SrF₂(110)/BaHfN₂(001), fit 2 was studied in r2SCAN+rVV10 with HSE06 band edges, where its valence offset (film less substrate) equals -6.31 eV and its conduction offset (film less substrate) equals 0.617 eV.

Within r2SCAN+rVV10 with HSE06 band edges, CaF₂(111)/Sr₄P₂O(110) is found to have a valence offset (film less substrate) of -7.22 eV and a conduction offset (film less substrate) of 0.368 eV.